Calculated properties

- Mg3CdAsSe2I [P1]: PET-OMat-S (machine-learned potential) unit cell volume 241.3 Å³, number of atoms in the cell 8